When K3CuGe4 (P-4m2) is calculated with PBE, the magnetic moment is 0.00 μB/atom.

We ran r2SCAN on IrPt2B2 (R-3m) and found that its magnetic moment is 0.00 μB/atom.

When Fe4N3 (Pm-3m) is calculated with r2SCAN, the magnetic moment is 1.82 μB/atom.

When Hf3TiO8 (P2) is calculated with r2SCAN, the magnetic moment is 0.00 μB/atom.

When Ca2MgTl (Fm-3m) is calculated with r2SCAN, the magnetic moment is 0.00 μB/atom.

When AsOF3 (Imm2) is calculated with r2SCAN+D4, the magnetic moment is 0.00 μB/atom.

We ran r2SCAN on GeOsS (P2_1/c) and found that its magnetic moment is 0.00 μB/atom.

When Ag2VO4 (I-42m) is calculated with r2SCAN+rVV10, the magnetic moment is 0.00 μB/atom.

We ran r2SCAN on LaCuBiSb (P4/nmm) and found that its magnetic moment is 0.00 μB/atom.

We ran r2SCAN on Rb3AlP2 (Ibam) and found that its magnetic moment is 0.00 μB/atom.

We ran r2SCAN on LiSc2HfC2 (P63/mmc) and found that its magnetic moment is 0.00 μB/atom.

When CaHfO3 (Cmcm) is calculated with r2SCAN, the magnetic moment is 0.00 μB/atom.